Computed values

We ran r²SCAN on Al1 Ge1 O6 Sb1 (P312) and found that its D_calc is 6.09 g/cm^3, its formation energy with respect to competing phases is 53 meV atom⁻¹ and its cohesive energy E_c is 5.11 eV/atom.